Calculated properties

[DFT (r2SCAN)] Rh6Ir2Zn (space group C2/m, monoclinic): ħω_p (intraband, unscreened) = 3.92 eV, lowest principal unscreened plasma frequency = 3.72 eV, quasi-static Q_LSPR (−ε1/ε2) at 633 nm = 0.88, solar absorptance αs (opaque) = 21 %, luminous transmittance T_lum for a 10 nm thin film = 11 %, hyperbolic bandwidth = 0.00 eV
[DFT (r2SCAN)] NbW2Mo (space group Fm-3m, cubic): ħω_p (intraband, unscreened) = 7.44 eV, energy of the lowest plasmon mode = 15.15 eV, quasi-static Q_LSPR (−ε1/ε2) at 633 nm = 0.14, solar absorptance αs (opaque) = 35 %, luminous transmittance T_lum for a 10 nm thin film = 18 %, mean interband ε″ (800–2500 nm) = 35
[DFT (r2SCAN)] Sr2PdPt4Ga3 (space group P-4m2): ħω_p (intraband, unscreened) = 3.33 eV, lowest principal unscreened plasma frequency = 3.12 eV, energy of the lowest plasmon mode = 13.00 eV, quasi-static Q_LSPR (−ε1/ε2) at 633 nm = 0.35, solar absorptance αs (opaque) = 39 %, luminous transmittance T_lum for a 10 nm thin film = 32 %
[DFT (r2SCAN)] TiWCr2 (space group Fm-3m, cubic): ħω_p (intraband, unscreened) = 5.65 eV, energy of the lowest plasmon mode = 10.71 eV, solar absorptance αs (opaque) = 43 %, luminous transmittance T_lum for a 10 nm thin film = 13 %, mean interband ε″ (800–2500 nm) = 16
[r2SCAN+rVV10] TiTaTe4 (space group P2/m, monoclinic): ħω_p (intraband, unscreened) = 3.45 eV, lowest principal unscreened plasma frequency = 0.98 eV, energy of the lowest plasmon mode = 17.80 eV, solar absorptance αs (opaque) = 57 %, luminous transmittance T_lum for a 10 nm thin film = 55 %, hyperbolic bandwidth = 0.23 eV
[DFT (r2SCAN)] Sr2Mg4Zn3Al (space group P-4m2, tetragonal): ħω_p (intraband, unscreened) = 5.51 eV, lowest principal unscreened plasma frequency = 4.55 eV, energy of the lowest plasmon mode = 10.75 eV, quasi-static Q_LSPR (−ε1/ε2) at 633 nm = 1.2, solar absorptance αs (opaque) = 26 %, luminous transmittance T_lum for a 10 nm thin film = 40 %
[r2SCAN+U] Ni3O4 (space group Fd-3m): ħω_p (intraband, unscreened) = 2.87 eV, solar absorptance αs (opaque) = 65 %, luminous transmittance T_lum for a 10 nm thin film = 57 %, mean interband ε″ (800–2500 nm) = 4.8
[DFT (r2SCAN)] ordered Ta0.5Nb0.5Al (space group P4/mmm, tetragonal): ħω_p (intraband, unscreened) = 5.57 eV, lowest principal unscreened plasma frequency = 4.84 eV, energy of the lowest plasmon mode = 16.94 eV, quasi-static Q_LSPR (−ε1/ε2) at 633 nm = 0.36, solar absorptance αs (opaque) = 35 %, luminous transmittance T_lum for a 10 nm thin film = 26 %
[DFT (r2SCAN)] HfCuAg (space group P4/nmm): ħω_p (intraband, unscreened) = 3.60 eV, lowest principal unscreened plasma frequency = 2.94 eV, energy of the lowest plasmon mode = 11.56 eV, solar absorptance αs (opaque) = 47 %, luminous transmittance T_lum for a 10 nm thin film = 21 %, hyperbolic bandwidth = 0.00 eV
[DFT (r2SCAN)] ScMg2CSb (space group P4/mmm): ħω_p (intraband, unscreened) = 2.20 eV, lowest principal unscreened plasma frequency = 1.75 eV, energy of the lowest plasmon mode = 15.35 eV, solar absorptance αs (opaque) = 57 %, luminous transmittance T_lum for a 10 nm thin film = 24 %, hyperbolic bandwidth = 0.00 eV
[DFT (r2SCAN)] FeCo (space group Cmmm, orthorhombic): ħω_p (intraband, unscreened) = 7.07 eV, energy of the lowest plasmon mode = 6.91 eV, quasi-static Q_LSPR (−ε1/ε2) at 633 nm = 0.06, solar absorptance αs (opaque) = 36 %, luminous transmittance T_lum for a 10 nm thin film = 25 %, hyperbolic bandwidth = 0.00 eV
[DFT (r2SCAN)] Nb2MnRh3 (space group Cmmm, orthorhombic): ħω_p (intraband, unscreened) = 4.85 eV, lowest principal unscreened plasma frequency = 4.29 eV, energy of the lowest plasmon mode = 22.57 eV, solar absorptance αs (opaque) = 38 %, luminous transmittance T_lum for a 10 nm thin film = 12 %, hyperbolic bandwidth = 0.00 eV
[DFT (r2SCAN)] SrNi2Sb2 (space group I4/mmm, tetragonal): ħω_p (intraband, unscreened) = 4.65 eV, lowest principal unscreened plasma frequency = 4.36 eV, energy of the lowest plasmon mode = 2.42 eV, transparency window width above the plasmon energy = 0.00 eV, quasi-static Q_LSPR (−ε1/ε2) at 633 nm = 0.18, solar absorptance αs (opaque) = 48 %
[DFT (r2SCAN)] ScHfAu2Ga2 (space group P-6m2, hexagonal): ħω_p (intraband, unscreened) = 3.30 eV, lowest principal unscreened plasma frequency = 3.02 eV, energy of the lowest plasmon mode = 13.42 eV, solar absorptance αs (opaque) = 48 %, luminous transmittance T_lum for a 10 nm thin film = 23 %, hyperbolic bandwidth = 0.00 eV
[DFT (r2SCAN)] V3MoCr2 (space group P4/mmm, tetragonal): ħω_p (intraband, unscreened) = 5.27 eV, lowest principal unscreened plasma frequency = 3.36 eV, energy of the lowest plasmon mode = 11.03 eV, solar absorptance αs (opaque) = 38 %, luminous transmittance T_lum for a 10 nm thin film = 13 %, hyperbolic bandwidth = 0.00 eV
[DFT (r2SCAN)] HfMn (space group Pm-3m, cubic): ħω_p (intraband, unscreened) = 6.25 eV, energy of the lowest plasmon mode = 17.60 eV, quasi-static Q_LSPR (−ε1/ε2) at 633 nm = 0.09, solar absorptance αs (opaque) = 42 %, luminous transmittance T_lum for a 10 nm thin film = 50 %, mean interband ε″ (800–2500 nm) = 13
[DFT (r2SCAN)] Sr2PdSn2 (space group C2/m): ħω_p (intraband, unscreened) = 2.99 eV, lowest principal unscreened plasma frequency = 2.23 eV, energy of the lowest plasmon mode = 11.48 eV, solar absorptance αs (opaque) = 52 %, luminous transmittance T_lum for a 10 nm thin film = 30 %, hyperbolic bandwidth = 0.00 eV
[DFT (r2SCAN)] LaCuAl (space group P21/c, monoclinic): ħω_p (intraband, unscreened) = 2.69 eV, lowest principal unscreened plasma frequency = 2.39 eV, energy of the lowest plasmon mode = 12.51 eV, quasi-static Q_LSPR (−ε1/ε2) at 633 nm = 0.13, solar absorptance αs (opaque) = 41 %, luminous transmittance T_lum for a 10 nm thin film = 25 %
[DFT (r2SCAN)] Zn5Ga7 (space group C2/m, monoclinic): ħω_p (intraband, unscreened) = 7.16 eV, lowest principal unscreened plasma frequency = 5.40 eV, energy of the lowest plasmon mode = 13.26 eV, quasi-static Q_LSPR (−ε1/ε2) at 633 nm = 1.2, solar absorptance αs (opaque) = 16 %, luminous transmittance T_lum for a 10 nm thin film = 10 %
[DFT (r2SCAN)] Sr2Pt4Ga3Bi (space group P-4m2): ħω_p (intraband, unscreened) = 4.23 eV, lowest principal unscreened plasma frequency = 2.31 eV, energy of the lowest plasmon mode = 12.42 eV, quasi-static Q_LSPR (−ε1/ε2) at 633 nm = 0.67, solar absorptance αs (opaque) = 35 %, luminous transmittance T_lum for a 10 nm thin film = 33 %
[DFT (r2SCAN)] NiPdZnGa (space group P4mm, tetragonal): ħω_p (intraband, unscreened) = 6.75 eV, energy of the lowest plasmon mode = 13.47 eV, quasi-static Q_LSPR (−ε1/ε2) at 633 nm = 0.51, solar absorptance αs (opaque) = 35 %, luminous transmittance T_lum for a 10 nm thin film = 44 %, hyperbolic bandwidth = 0.00 eV
[DFT (r2SCAN)] Sr3Ga3Al (space group C2/m, monoclinic): ħω_p (intraband, unscreened) = 2.12 eV, lowest principal unscreened plasma frequency = 1.67 eV, energy of the lowest plasmon mode = 11.57 eV, solar absorptance αs (opaque) = 47 %, luminous transmittance T_lum for a 10 nm thin film = 27 %, hyperbolic bandwidth = 0.00 eV
[DFT (r2SCAN)] Sc2Ni3Zn2 (space group R-3m, rhombohedral): ħω_p (intraband, unscreened) = 4.15 eV, lowest principal unscreened plasma frequency = 3.74 eV, energy of the lowest plasmon mode = 12.24 eV, solar absorptance αs (opaque) = 43 %, luminous transmittance T_lum for a 10 nm thin film = 27 %, hyperbolic bandwidth = 0.00 eV
[DFT (r2SCAN)] CaPdZn4 (space group F-43m, cubic): ħω_p (intraband, unscreened) = 1.67 eV, energy of the lowest plasmon mode = 12.27 eV, interband threshold energy Eib = 0.89 eV, quasi-static Q_LSPR (−ε1/ε2) at 633 nm = 0.23, solar absorptance αs (opaque) = 37 %, luminous transmittance T_lum for a 10 nm thin film = 15 %